First-principles data

We ran r2SCAN on Cu2CdGeSe2S2 [C2] and found that its unit cell volume (Z = 2) is 341.9 Å³.

We ran optB88-vdW on HfTiTa2N4 [P2/m] and found that its unit cell volume is 86.38 Å³, its number of formula units Z is 1 and its volume per atom is 10.80 Å³.

We ran r2SCAN+rVV10 on Al6ZrSn [Amm2] and found that its unit cell volume (16 atoms) is 286.2 Å³ and its volume per atom is 17.89 Å³.

We ran MACE-MPA-0 (machine-learned potential) on BaAuZnGe2 [I4mm] and found that its unit cell volume is 232.4 Å³ and its number of atoms in the cell is 10.

When Ti6InPb [P4/mmm] is calculated with r2SCAN, the unit cell volume (Z = 1) is 148.1 Å³.

When Ga3PAs2 [Imm2] is calculated with GFN1-xTB (tight binding), the unit cell volume is 281.5 Å³ and the number of atoms in the cell is 12.

When NiTe2 [Pnnm] is calculated with r2SCAN, the unit cell volume is 136.6 Å³, the number of atoms in the cell is 6 and the volume per atom is 22.77 Å³.

We ran SevenNet-0 (machine-learned potential) on FeNiAl2 [P4/mmm] and found that its unit cell volume (Z = 1) is 47.42 Å³ and its volume per atom is 11.86 Å³.

We ran r2SCAN+SOC on WGe2 [I4/mmm] and found that its unit cell volume is 90.37 Å³ and its number of atoms in the cell is 6.

We ran LDA on antiperovskite Sr3SnO and found that its unit cell volume is 127.6 Å³, its number of formula units Z is 1 and its volume per atom is 25.52 Å³.

When NaPbP [P6_3mc] is calculated with r2SCAN+rVV10, the unit cell volume (6 atoms) is 159.0 Å³.

When Pt3Te2Se4 [Cm] is calculated with BEEF-vdW, the unit cell volume (Z = 2) is 430.8 Å³.

We ran r2SCAN on Mg6Si2N [Fm-3m] and found that its unit cell volume (36 atoms) is 605.8 Å³.

When NiIr3 [I4/mmm] is calculated with r2SCAN, the unit cell volume (Z = 4) is 215.8 Å³.

We ran r2SCAN on Hf2Pd [I4/mmm] and found that its unit cell volume is 115.6 Å³ and its number of atoms in the cell is 6.

When AlVO4 [F-43m] is calculated with LDA, the unit cell volume is 500.5 Å³ and the number of atoms in the cell is 24.

We ran r2SCAN on Ta2GeN [P6_3/mmc] and found that its unit cell volume is 111.4 Å³ and its number of atoms in the cell is 8.

When Cu5MnSe4 [Imma] is calculated with r2SCAN, the unit cell volume is 739.6 Å³ and the number of formula units Z is 4.

When MgSc5Cu4Ni2 [Cm] is calculated with PBEsol, the unit cell volume is 381.4 Å³, the number of formula units Z is 2 and the volume per atom is 15.89 Å³.

We ran r2SCAN on RbLiCdO2 [P3m1] and found that its unit cell volume is 77.53 Å³ and its number of atoms in the cell is 5.

We ran r2SCAN+D3(BJ) on Ca2AgAlS4 [I-42m] and found that its unit cell volume (Z = 2) is 408.5 Å³ and its volume per atom is 25.53 Å³.

We ran r2SCAN on PbHfO4 [P2/c] and found that its unit cell volume (Z = 2) is 156.1 Å³.

When Sr5O(PO4)3 [P63/m] is calculated with r2SCAN, the unit cell volume is 605.2 Å³ and the number of atoms in the cell is 42.

We ran HSE06 on CdIr3 [Imm2] and found that its unit cell volume (8 atoms) is 119.9 Å³ and its volume per atom is 14.99 Å³.